Simulation summary

Task: estimate the DFT (r2SCAN) result for Na6H2ClF3 in Cm.
Answer: unit cell volume 344.8 Å³ and number of atoms in the cell 24

Q: What does DFT (r2SCAN) give for Mn2Al3In in Fmmm?
A: The unit cell volume (24 atoms) is 426.2 Å³.

Task: estimate the revPBE result for LaIr2 in Fd-3m.
Answer: cell volume (24 atoms) 469.2 Å³ and volume per atom 19.55 Å³

Task: estimate the DFT (PBEsol) result for NbSi in P63/mmc.
Answer: cell volume V (4 atoms) 62.92 Å³

Task: estimate the hybrid DFT (HSE06) result for V₂AlZn₅ in C222, #21.
Answer: volume of the conventional unit cell 242.2 Å³ and number of formula units Z 2

Q: What does DFT (r2SCAN) give for Si₆XeO₁₂ in R-3, #148?
A: The unit cell volume (hexagonal axes) is 977.0 Å³ and the number of atoms in the cell is 57.

Q: What does SevenNet-0 (machine-learned potential) give for MgZnGaAl₃O₈ in R3m, #160?
A: The cell volume (hexagonal axes) is 419.8 Å³ and the number of formula units Z is 3.

Task: estimate the HSE06+D3(BJ) result for LaTeCl in Pmmn, #59.
Answer: conventional cell volume (Z = 2) 211.6 Å³ and volume per atom 35.26 Å³